1. SiC (space group P63mc), K migration by the interstitial mechanism, 4H, charge +1: HSE06 (remark: r2SCAN's barrier changed by -0.42 eV from the smaller supercell to the larger, so it may not be converged in the cell's size; At the highest saddle the closed shell isn't the lowest electronic state) E_mig within the (0 0 1) plane 2.12 eV
2. wurtzite gallium mononitride, aluminum interstitial migration, +3 charge state: HSE06 (remark: this method missed its lab check) E_mig (within the (0 0 1) plane) 1.25 eV